DFT results

Formula, Symmetry, System, Theory, Remark, Result
monoclinic Na2O5Ti2, "C2/m, #12", -, r2SCAN, -, mean distance d_avg of the 3 nearest atoms from the Na site 2.300 Å
Pt2In2Al, P-3m1, -, r2SCAN, -, average surface energy γ_avg of the Wulff particle 1.13 J/m²; area fraction of the dominant facet family in the Wulff shape 30 %; flatness of the equilibrium crystal habit 1.06; elongation of the equilibrium morphology 1; sphericity of the equilibrium crystal shape 0.95; formation energy ΔEf for a 5 nm crystallite -0.569 eV/atom
monoclinic As2Se3, "P2_1/c, #14", "P atom occupying a Se lattice site, site 4e at 0.13 0.62 0.6, in the growth that favours it most", r2SCAN+rVV10 with HSE06 band edges, further charges may be stable, defect formation enthalpy with the Fermi energy at midgap 0.96 eV
huntite-type B4Cr3O12Y, -, -, HSE06, -, calculated direct band gap 4.90 eV
triclinic GaInSe3TeZn, "P1, #1", at 300 K, r2SCAN+rVV10, -, κ_lat 5.5 W/(m K); phonon thermal conductivity of the isotopically pure crystal 5.6 W/(m K); lattice thermal conductivity including grain-boundary scattering (100 nm grains) 2.8 W/(m K); lattice thermal diffusivity (D_lat) 3.8 mm²/s; volumetric heat capacity at constant volume 1.46 MJ/(m³ K); heat-capacity-weighted anharmonic linewidth-to-frequency ratio in percent 0.96
tetragonal CaRuSn, "P4/nmm, #129", -, r2SCAN, -, density of states at the Fermi level 0.30 per eV per atom
cubic GaSb(100)/orthorhombic MoO3(100) interface, -, -, r2SCAN+rVV10, -, work of separation (WoS) 0.49 J/m²; shortest interfacial contact distance 1.94 Å; dipole-induced potential shift at the interface -2.18 eV
trigonal AgO9Pu2Tl3, "P-3m1, #164", -, r2SCAN+U, -, NN Pu–O separation 1.94 Å; NN Ag–O separation 2.39 Å; NN Tl–O separation 2.98 Å